Simulation summary

- titanium niobium carbide TiNb3C4 in Pm-3m, #221: r2SCAN total magnetic moment per formula unit 0.00 μB
- ThNiSn intermetallic in Pnma, #62: r2SCAN magnetic moment per formula unit 0.00 μB
- bismuth zirconium telluride BiZrTe3 in R3m, #160: r2SCAN+D3 (remark: the magnetic order is undecided) total spin moment 0.36 μB/formula unit
- spinel Co2CdO4: r2SCAN+U magnetic moment per formula unit 0.00 μB
- cobalt nickel silicide CoNi5Si4 in P21/m, #11: r2SCAN (remark: the magnetic order is undecided) net moment 0.00 μB/formula unit
- In7Sc7LaTlF48 in R3, #146: r2SCAN0 total spin moment per formula unit 0.00 μB
- Sr6RhBi2 intermetallic in P21/c, #14: r2SCAN+rVV10 total magnetic moment per formula unit 0.00 μB
- hafnium aluminum arsenide HfAlAs in P4/nmm, #129: PBEsol total spin moment per formula unit 0.00 μB
- hexagonal Pd2Ge in P-62m: r2SCAN magnetic moment per formula unit 0.00 μB
- IrNiMnScY in Pnma, #62: r2SCAN total spin moment 0.00 μB/formula unit
- MnAuPd in I4mm: rSCAN (remark: not the ground state) net moment 4.25 μB/formula unit
- Mn2RhPt2 in I4/mmm: r2SCAN magnetic moment 0.00 μB per formula unit
- lanthanum bismuth oxide LaBiO3 in R-3m, #166: r2SCAN magnetic moment 0.00 μB per formula unit
- V2Cs2Br5Cl in Amm2, #38: PBEsol (remark: not the ground state) total spin moment 6.0 μB per formula unit
- NbCo3Rh4 intermetallic in P4/mmm, #123: r2SCAN total spin moment per formula unit 7.98 μB
- magnesium cobalt oxide MgCoO2 in P3m1, #156: r2SCAN+U magnetic moment 0.00 μB per formula unit
- Ge6As2P6Se3 in P31m, #157: r2SCAN+D4 total magnetic moment 0.00 μB/formula unit
- B1 ScSb: r2SCAN+rVV10 net magnetic moment 0.00 μB per formula unit
- cobalt rhodium oxide CoRh2O4 in Fd-3m, #227: LDA (remark: other calculations of this phase find no net moment) total spin moment 3.01 μB/formula unit
- radium yttrium oxide RaY2O2 in I4/mmm, #139: r2SCAN+rVV10 net moment 0.00 μB/formula unit
- sodium ruthenium iodide Na2RuI6 in R-3, #148: HSE06 (remark: another spin order may be lower) magnetic moment 2.00 μB per formula unit
- thallium magnesium mercury bromide Tl24MgHg7Br40 in I-4m2, #119: HSEsol magnetic moment per formula unit 0.00 μB
- HfRuVSi2 in I-4m2: PBEsol (remark: another spin order may be lower) total magnetic moment 0.66 μB per formula unit
- UBaNa2OS4 in P4/m, #83: r2SCAN total magnetic moment 0.00 μB per formula unit
- cerium thorium oxide Ce2ThO6 in P-3m1, #164: r2SCAN net magnetic moment 0.00 μB per formula unit
- CoB in Pnma: PBE net moment 0.00 μB/formula unit
- copper magnesium sulfide CuMgS4 in P21/c, #14: r2SCAN magnetic moment 0.00 μB/formula unit
- CdSiP2 chalcopyrite: r2SCAN total spin moment 0.00 μB/formula unit
- AuSbTe3 in R-3m, #166: r2SCAN+rVV10 magnetic moment 0.00 μB/formula unit
- TbInZrS5 in C2/m: r2SCAN+rVV10 (remark: 4f moments left out) total magnetic moment per formula unit 0.00 μB
- lithium plutonium bromide LiPuBr5 in C2/c, #15: r2SCAN+rVV10 net magnetic moment 4.00 μB/formula unit
- VCrPt3 intermetallic in C2/c, #15: r2SCAN net magnetic moment per f.u. 0.00 Bohr magnetons